Simulation summary

Calculations on Ba3Pd2P2 (Immm) with r2SCAN+rVV10 yield an elastic constant C11 of 90.8 GPa, an elastic constant C12 of 25.6 GPa, an elastic constant C13 of 28.2 GPa, an elastic constant C22 of 88.0 GPa, an elastic constant C23 of 35.7 GPa and an elastic constant C33 of 77.6 GPa.